DFT results

Task: estimate the HSE result for BiGaNb₆ [Pm3̄, no. 200].
Answer: conventional cell volume 144.5 Å³, number of atoms in the cell 8 and volume per atom 18.06 Å³

Q: What does LDA give for tetragonal Na₃S₄Sb?
A: The conventional cell volume (Z = 2) is 341.6 Å³.

Task: estimate the r²SCAN result for La3Pd3SnP2 [P63/mmc].
Answer: conventional cell volume (18 atoms) 412.4 Å³

Task: estimate the r²SCAN result for La3AsP [C2/m].
Answer: conventional cell volume 664.5 Å³ and number of formula units Z 4

Task: estimate the HSE result for O₂₀Sn₇Ti₃ [Cmmm, no. 65].
Answer: conventional cell volume 690.0 Å³, number of atoms in the cell 60 and volume per atom 11.50 Å³

Q: What does LDA give for Ge₇Si₄Sn [Cm, no. 8]?
A: The conventional cell volume is 523.6 Å³, the number of atoms in the cell is 24 and the volume per atom is 21.82 Å³.

Q: What does LDA give for VOCl [P2/c]?
A: The conventional cell volume (Z = 2) is 85.21 Å³ and the volume per atom is 14.20 Å³.

Q: What does GFN1-xTB (tight binding) give for GaAl4As5 [R3m]?
A: The conventional cell volume (hexagonal axes, 30 atoms) is 664.1 Å³.

Task: estimate the GGA-PBE result for Co₂FeGa [Fm3̄m, no. 225].
Answer: conventional cell volume 187.4 Å³ and number of formula units Z 4

Q: What does r²SCAN give for Al₂C [P2₁/m, no. 11]?
A: The conventional cell volume (Z = 22) is 849.4 Å³.

Q: What does GGA-PBEsol give for PbHg2Sc3Hf3N5 [P3m1]?
A: The conventional cell volume (Z = 1) is 203.4 Å³.

Task: estimate the GGA-PBEsol result for CGe₂Si₅Sn₂ [Cm, no. 8].
Answer: conventional cell volume (Z = 2) 410.3 Å³ and volume per atom 20.52 Å³

Q: What does r²SCAN+rVV10 give for BF3 [P63/m]?
A: The conventional cell volume (Z = 2) is 96.24 Å³.

Q: What does PET-OMat-S (machine-learned potential) give for Mo₂Ta₃W₃ [Immm, no. 71]?
A: The conventional cell volume (Z = 2) is 268.1 Å³.

Task: estimate the HSE06+D3 result for wurtzite InSb.
Answer: conventional cell volume 133.7 Å³, number of atoms in the cell 4 and volume per atom 33.42 Å³

Q: What does SevenNet-0 (machine-learned potential) give for Mn2VB4 [P1]?
A: The conventional cell volume is 113.3 Å³ and the number of atoms in the cell is 14.